compound	symmetry	method	result
PtSc2Zr	Cmcm	r2SCAN meta-GGA	magnitude of CQ(Zr) 36.3 MHz; highest nuclear quadrupole resonance frequency of zirconium 9.65 MHz
Cu2GeMgTe4	I-42m	r²SCAN+rVV10 and r²SCAN	strongest IR peak position 242 cm-1; IR intensity of the most intense mode 499 km/mol; infrared intensity sum 1019 km/mol; highest LO frequency of the IR-active modes 274 cm-1
Ag4Al2Y3	C2/m	r2SCAN meta-GGA	bare Drude plasma energy 3.81 eV; minimum Drude plasma frequency over polarization directions 3.25 eV; energy of the lowest-lying plasmon 12.07 eV; localized surface plasmon resonance quality factor −ε1/ε2 at 633 nm 0.79; solar absorptance αs (opaque) 37 %; visible light transmittance of a 10 nm film 44 %
YAgHg2F8	I-4m2	HSE06 hybrid DFT	calculated Eg (direct) 2.47 eV
Rb2NaGaO3	C2/m	r2SCAN meta-GGA	magnitude of CQ(Ga) 35.8 MHz; highest nuclear quadrupole resonance frequency of gallium 18.1 MHz
LaGa2N3	Cmc21	r2SCAN meta-GGA	density 6.34 g/cm³; cohesion energy 4.91 eV atom⁻¹
Pu2Rh3Si	R-3m	r2SCAN meta-GGA	main component Vzz of the EFG tensor at Rh 8.60 ×10²¹ V/m²; EFG asymmetry (Rh) 0.94; main component Vzz of the EFG tensor at Si -2.24 ×10²¹ V/m²; EFG asymmetry (Si) 0.30
La2RhZn7	P-4m2	r2SCAN meta-GGA	free-carrier plasma frequency 4.31 eV; square root of the mean-square Fermi velocity 4.90 ×10⁵ m/s; interconnect figure of merit ρλ 13.5 ×10⁻¹⁶ Ω m²; smallest intraband plasma frequency 3.27 eV; largest principal plasma frequency 4.75 eV; best-axis ρλ 11.2 ×10⁻¹⁶ Ω m²